Calculated properties

anti-CdI2-type Ta2C, (01-11)-oriented surface / r2SCAN+rVV10 / surface energy: 3.0 J/m2
titanium palladium silicide TiPdSi2 (space group Pmc21), (010)-oriented surface, 9.5 Å film / PBEsol / surface energy: 1.5 J/m2
lanthanum palladium germanide LaPdGe (space group I41md), (112)-oriented surface / r2SCAN / surface energy: 1.0 J/m2
NbRh intermetallic (space group P4/mmm), (110)-oriented surface / PBE / surface energy: 2.4 J/m2
rutile-type IrO2, (100)-oriented surface, 11.2 Å film / PBEsol / surface energy: 2.3 J/m2
hcp Sc, (0001)-oriented surface, 5.2 Å film / PET-OMAD-S (machine-learned potential) / surface energy: 1.1 J/m2
tungsten molybdenum silicide WMoSi4 (space group C2/m), (110)-oriented surface, 8.9 Å film / PBE / surface energy: 2.2 J/m2
SrCeO3 (space group P3m1), (11-20) surface, 5.7 Å film / SCAN (remark: doubtful: it includes the strain energy of another functional's geometry) / surface energy: 1.0 J/m2
LiSrSF (space group P4/nmm), (103) surface / r2SCAN / surface energy: 0.8 J/m2
lutetium indium aluminum arsenide Lu2InAl2As (space group Amm2), (010)-oriented surface, 8.4 Å film / PBE / surface energy: 0.6 J/m2
gallium aluminum arsenide Ga3Al2As5 (space group Imm2), (100)-oriented surface, 4.1 Å film / PBE / surface energy: 0.5 J/m2
BaPt2B2C (space group I4/mmm), (112)-oriented surface / r2SCAN / surface energy: 0.7 J/m2
PrPd6Si4 (space group P-6m2), (10-11) surface / r2SCAN / surface energy: 1.3 J/m2
LaIrZnSnSi (space group P4/nmm), (112)-oriented surface / r2SCAN / surface energy: 1.1 J/m2
calcium beryllium silicide CaBeSi (space group P4/nmm), (001)-oriented surface / r2SCAN+rVV10 / surface energy: 0.6 J/m2
cobalt nickel silicide CoNiSi4 (space group R-3m), (11-20)-oriented surface, 3.8 Å film / PBE (remark: doubtful: it includes the strain energy of another functional's geometry) / surface energy: 1.5 J/m2
NiCuAl3 intermetallic (space group P-3m1), (11-20)-oriented surface, 8.1 Å film / EAM (force field) / surface energy: 1.1 J/m2
ruthenium silicide RuSi31 (space group I-43m), (100)-oriented surface / r2SCAN (remark: may be polar) / surface energy: 1.5 J/m2
Ni3Al4 intermetallic (space group C2/m), (001)-oriented surface, 9.0 Å film / EAM (force field) / surface energy: 1.6 J/m2
hafnium zirconium oxide HfZrO4 (space group P21/m), (010)-oriented surface, 7.1 Å film / CHGNet 0.3.0 (machine-learned potential) / surface energy: 0.7 J/m2
MnP-type NiSi (space group Pnma), (100)-oriented surface, 7.6 Å film / SevenNet-l3i5 (machine-learned potential) / surface energy: 1.9 J/m2
Ti3AlC (space group Pm-3m), (100) surface / r2SCAN / surface energy: 2.1 J/m2
Ac2PoO2 (space group I4/mmm), (103)-oriented surface / r2SCAN+rVV10 / surface energy: 0.8 J/m2
gallium aluminum nitride Ga2AlN3 (space group P3m1), (11-20)-oriented surface, 4.7 Å film / LDA (remark: doubtful: it includes the strain energy of another functional's geometry) / surface energy: 2.3 J/m2
scandium cadmium indium oxide ScCdInO4 (space group R3m), (11-20)-oriented surface, 3.4 Å film / PBE (remark: doubtful: it includes the strain energy of another functional's geometry) / surface energy: 0.9 J/m2
lithium platinum boride LiPt3B (space group P-62m), (10-10)-oriented surface / r2SCAN (remark: perhaps lowered by a distortion) / surface energy: 1.5 J/m2
half-Heusler ScPtSb, (331)-oriented surface / r2SCAN+rVV10 (remark: may be polar) / surface energy: 1.7 J/m2
rock salt LaS (space group Fm-3m), (001)-oriented surface, 11.6 Å film / PBE (remark: doubtful: it includes the strain energy of another functional's geometry) / surface energy: 0.6 J/m2
Nb3Al8 (space group C2/m), (110) surface, 3.5 Å film / PBE / surface energy: 1.9 J/m2
Y2RuPd intermetallic (space group Fm-3m), (110)-oriented surface / r2SCAN / surface energy: 1.4 J/m2
Co2Cu intermetallic (space group I4/mmm), (110)-oriented surface, 3.6 Å film / PBE / surface energy: 2.1 J/m2
β-Si3N4 (space group P63/m), (0001) surface, 4.4 Å film / PET-MAD-S 1.6 (machine-learned potential) / surface energy: 3.1 J/m2; vs experiment: Si3N4 (phase not stated): mean surface energy 1.8 J/m² (clean powder surface)